Computed values

compound; symmetry; functional; result
LaAlO3(01-12) [R-3c]/CaCd2As2(0001) [P-3m1] stack; -; r²SCAN+rVV10; smallest cross-interface atomic separation 2.15 Å
vanadium tetrafluoride (VF4); Cmmm, #65; r²SCAN+U+rVV10; bulk elastic modulus 28 GPa